Simulation summary

Calculations on H at an interstitial site (H(i)) in spinel zinc rhodium oxide with r2SCAN with HSE06 band edges yield a 0–0 transition energy for hole capture starting from charge state 0 of 1.93 eV, a relaxation energy for hole capture in charge state 0 of 0.49 eV, a mean phonon energy E_ph for capture of a hole by the 0 charge state of 48 meV, a lower bound on the Huang–Rhys factor S for hole capture in charge state 0 of 10.3, a classical energy barrier for hole capture by multiphonon emission at charge 0 of 1.06 eV and a PL peak position for radiative hole capture by the 0 charge state of 1.44 eV.
With r2SCAN meta-GGA, we obtain for ZnCu2NiLa (Imm2) a volume per atom of 16.9 Å3/atom.